Computed values

* monoclinic Cu2CdIn2Se5 in Cm, #8: r²SCAN+rVV10 C_V at 50 K 101 J/(mol K), C_V at 100 K 179 J/(mol K), C_V at 200 K 227 J/(mol K), C_V at 298 K 239 J/(mol K), C_V at 600 K 247 J/(mol K), C_V at 1000 K 248 J/(mol K)